First-principles data

Compound; Symmetry; Case; Theory; Surface formation energy [J m⁻²]
SrSn2Ge2; #164; (10-11) face, 10.6 Å thick; PET-MAD-S 1.6 (machine-learned potential); 0.44
CsCu2P; #141; (101) face; r2SCAN+rVV10; 0.36